Calculations on SrYPt2As2 (P63/mmc) with r2SCAN yield an interband contribution to ε_2 at 0.5 eV of 21, an interband contribution to ε_2 at 0.75 eV of 11, an interband contribution to ε_2 at 1 eV of 19, an interband contribution to ε_2 at 1.25 eV of 23, an interband contribution to ε_2 at 1.5 eV of 18 and an interband contribution to ε_2 at 2 eV of 9.9.